Simulation summary

Na2NiCl6 [Fm-3m] by r2SCAN+rVV10 → formation energy -1.28 eV per atom